DFT results

r²SCAN+U and HSE06 predicts that La4Co3FeO12 [P-1] has a highest polar longitudinal frequency of 701 cm-1.

r²SCAN+U and HSE06 predicts that MnSbO4 [Cmmm, no. 65] has a highest polar longitudinal frequency of 804 cm-1.

r²SCAN and r²SCAN+rVV10 gives In2S5 [Cc] a highest polar longitudinal frequency of 469 cm-1.

r²SCAN and r²SCAN+rVV10 predicts that Ba2Bi2O2S3 [C2/m] has a highest polar longitudinal frequency of 594 cm-1.

r2SCAN predicts that SrZn(AsO4)(OH) [P2_12_12_1, no. 19] has a highest polar longitudinal frequency of 3514 cm-1.

r²SCAN and HSE06 gives Nd3MnAlS7 [P6_3, no. 173] a highest polar longitudinal frequency of 496 cm-1.

r²SCAN+U and HSE06 predicts that CrGeSbO6 [P42nm] has a highest polar longitudinal frequency of 808 cm-1.

r2SCAN predicts that BaMgSiS4 [P2_1/m, no. 11] has a highest polar longitudinal frequency of 614 cm-1.

r²SCAN and r²SCAN+rVV10 predicts that TlSbP2S6 [P2_1, no. 4] has a highest polar longitudinal frequency of 667 cm-1.

r2SCAN predicts that AgCuHgSiS4 [I-4] has a highest polar longitudinal frequency of 511 cm-1.

r²SCAN+U and PBEsol+U predicts that Sr5Mn5O13 [P4/m, no. 83] has a highest polar longitudinal frequency of 718 cm-1.

r²SCAN and r²SCAN+rVV10 gives SnSbBS4 [P2_1, no. 4] a highest polar longitudinal frequency of 915 cm-1.